{"formula": "Na3Zn4InF12 (sodium zinc indium fluoride)", "sg": "R3", "case": "gap: G0W0", "xc": "the Bethe-Salpeter equation (on r2SCAN's bands, from G0W0's gap)", "calculated energy of the lowest optically active exciton (with E_g from G0W0) [eV]": 5.65}